DFT results

Q: What does DFT-PBEsol give for spinel cadmium aluminate (external pressure of 4 GPa)?
A: The VRH shear modulus G is 68.63 GPa, the modulus of elasticity (Hill average) is 185.2 GPa, the C11 is 256.6 GPa, the C12 is 178.5 GPa and the C44 is 100.0 GPa.

Q: What does PET-OMat-S (machine-learned potential) give for Fe2Ru9Cu (P4/mmm)?
A: The VRH shear modulus G is 137.3 GPa, the modulus of elasticity (Hill average) is 345.2 GPa, the C11 is 361.9 GPa, the C12 is 171.5 GPa, the C13 is 173.5 GPa and the C33 is 370.9 GPa.